compound  symmetry  method  computed band gap [eV]
hexagonal Sc2Si  P63/mmc, #194  HSE12+SOC  0.00